Simulation summary

When Sr2MgIr2Ga in No. 72 is calculated with DFT (r2SCAN), the mean interband ε2 from 800 to 2500 nm is 31.

We ran DFT (r2SCAN) on WNi2Rh in Pnma and found that its mean interband ε2 from 800 to 2500 nm is 47.